DFT results

Q: What does DFT (r2SCAN) give for YScSi₃ [Fmmm]?
A: The net magnetic moment is 0.00 μB/formula unit.

Q: What does DFT-PBE give for BaCuSF [P4/nmm]?
A: The net magnetic moment is 0.00 μB/formula unit.

Q: What does DFT (r2SCAN) give for BaCa₂Cd₄Zn₂P₆ [C2/m]?
A: The net magnetic moment is 0.00 μB/formula unit.

Task: estimate the r2SCAN+U+rVV10 result for CuGa₃O₅ [C2/m].
Answer: net magnetic moment 0.00 μB/formula unit

Task: estimate the DFT (r2SCAN) result for K5Mo4SbO16 [P-1].
Answer: net magnetic moment 0.00 μB/formula unit

Task: estimate the DFT (r2SCAN) result for WPt3 [P2/m].
Answer: net magnetic moment 0.00 μB/formula unit

Q: What does DFT (r2SCAN) give for Ca₁₀Se₃F₁₆ [Pmm2]?
A: The net magnetic moment is 0.00 μB/formula unit.

Q: What does DFT-PBEsol give for Mo₄IrCoSi₂ [P4̄m2] (remark: another spin order may be lower)?
A: The net magnetic moment is 1.19 μB/formula unit.

Task: estimate the DFT-PBEsol result for CeFe₂Mg₃ [P6/mmm] (remark: doubtful).
Answer: net magnetic moment 0.00 μB/formula unit

Task: estimate the DFT (r2SCAN) result for TiCoSn [F4̄3m].
Answer: net magnetic moment 0.00 μB/formula unit

Q: What does r2SCAN+rVV10 give for Li₄TiS₃Br₂ [Imm2]?
A: The net magnetic moment is 0.00 μB/formula unit.

Task: estimate the PBE+U result for LiNi₂SnF₉ [Cccm].
Answer: net magnetic moment 0.00 μB/formula unit

Task: estimate the r2SCAN+rVV10 result for InBrCl2 [P42/mnm].
Answer: net magnetic moment 0.00 μB/formula unit

Task: estimate the r2SCAN+rVV10 result for CdMnSe₂ [Pmm2] (remark: not the ground state).
Answer: net magnetic moment 5.0 μB/formula unit

Q: What does r2SCAN+rVV10 give for CdZnAs₂ [Pca2₁]?
A: The net magnetic moment is 0.00 μB/formula unit.

Q: What does r2SCAN+rVV10 give for YMg8Cu4 [I4/mmm]?
A: The net magnetic moment is 0.00 μB/formula unit.

Task: estimate the hybrid DFT (HSE06) result for Cs2BiCu3F11 [Cm].
Answer: net magnetic moment 0.00 μB/formula unit

Q: What does r2SCAN+rVV10 give for FeV₂TeS₅ [Cm] (remark: doubtful; another spin order may be lower)?
A: The net magnetic moment is 1.97 μB/formula unit.

Q: What does r2SCAN+U+rVV10 give for CrSn2O6 [P42/mnm] (remark: the magnetic order is undecided)?
A: The net magnetic moment is 2.00 μB/formula unit.

Q: What does optB86b-vdW+SOC give for Ti₂CrN [R3̄m] (remark: another spin order may be lower)?
A: The net magnetic moment is 1.38 μB/formula unit.

Q: What does DFT-PBEsol give for PtFeNi₂ [Pmmm] (remark: not the ground state)?
A: The net magnetic moment is 0.00 μB/formula unit.

Task: estimate the OFR2 result for Co₃GaAl₃ [R3̄m] (remark: other calculations of this phase find no net moment).
Answer: net magnetic moment 0.89 μB/formula unit

Q: What does DFT (r2SCAN) give for Li2CaSiO4 [I-42m]?
A: The net magnetic moment is 0.00 μB/formula unit.

Q: What does HSE03 give for CoCrF₆ [R3̄]?
A: The net magnetic moment is 1.00 μB/formula unit.